DFT results

compound, symmetry, theory, result
In9SnBi2, P4/mmm, DFT-r2SCAN, cell volume V (Z = 1) 333.6 Å³
tetragonal Ca₄YNi₈Si₂, I4₁/a, DFT-r2SCAN, cell volume V 922.2 Å³; number of atoms in the cell 60
orthorhombic Ho₆Ni₂Sn, Immm, DFT-PBE, cell volume V (36 atoms) 900.4 Å³
BaCaZnN2, I4mm, DFT-HSE06, cell volume V 198.1 Å³; number of formula units Z 2
monoclinic MgAg₂GeSe₄, C2, DFT-r2SCAN, cell volume V (16 atoms) 412.6 Å³; volume per atom 25.79 Å³
zincblende mercury telluride, -, DFT-PBEsol, cell volume V 276.8 Å³; number of atoms in the cell 8
tetragonal CaAl₂Te₄, I422, DFT-PBEsol, cell volume V (14 atoms) 423.3 Å³; volume per atom 30.23 Å³
tetragonal KRb₃Mg₄Bi₄, I4mm, SCAN, cell volume V 848.8 Å³; number of formula units Z 2